CaCu [Pm-3m] | BLYP | unit cell volume (Z = 1) 46.63 Å³
4H-SiC [P63mc] | MS2 | cell volume 83.12 Å³ | number of formula units Z 4 | volume per atom 10.39 Å³
Sc<sub>2</sub>S [P4/nmm] | HSE03 | unit-cell volume (6 atoms) 122.4 Å³
LiV<sub>2</sub>F<sub>6</sub> [P4<sub>2</sub>/mnm] | PBE | unit-cell volume 208.8 Å³ | number of atoms in the cell 18 | volume per atom 11.60 Å³
La3Cu3Sb4 [I-43d] | PBE | unit-cell volume (Z = 4) 972.4 Å³
ordered W<sub>0.5</sub>Mo<sub>0.5</sub>Se<sub>2</sub> [P-3m1] | GFN1-xTB (tight binding) (remark: doubtful: it relaxed to a cell whose proportions differ from the given one's by over 8%) | volume of the conventional unit cell 231.9 Å³ | number of atoms in the cell 12 | volume per atom 19.33 Å³
Ge2SiO6 [P42/mnm] | r2SCAN+rVV10 | unit cell volume 157.1 Å³ | number of atoms in the cell 18 | volume per atom 8.730 Å³
CdAl<sub>4</sub>P<sub>4</sub>Se [R3m] | HSE06 | conventional cell volume (hexagonal axes, 30 atoms) 655.2 Å³
RbSrSb [P4/nmm] | PBEsol | unit cell volume (Z = 2) 265.8 Å³ | volume per atom 44.30 Å³
Ta<sub>2</sub>WAl [Fm-3m] | PET-OMAD-S (machine-learned potential) | cell volume 263.8 Å³ | number of formula units Z 4
In<sub>3</sub>Ga<sub>3</sub>As<sub>2</sub>PSb<sub>3</sub> [Pm] | PBEsol | cell volume V 334.8 Å³ | number of formula units Z 1
MgY<sub>3</sub>O [Pm-3m] | r²SCAN | volume of the conventional unit cell 113.0 Å³ | number of formula units Z 1
V<sub>4</sub>TiC<sub>5</sub> [R-3m] | GFN1-xTB (tight binding) | cell volume (hexagonal axes) 265.4 Å³ | number of atoms in the cell 30
K<sub>3</sub>Hg(NO<sub>2</sub>)<sub>4</sub>(NO<sub>3</sub>) [Pnma] | r²SCAN | volume of the unit cell 1195 Å³ | number of atoms in the cell 80
ZrSn<sub>2</sub>S<sub>6</sub> [P-31m] | r2SCAN+rVV10 | unit cell volume (Z = 1) 210.3 Å³
Y<sub>2</sub>TeS<sub>2</sub> [Immm] | r2SCAN+rVV10 | cell volume V 298.7 Å³ | number of formula units Z 2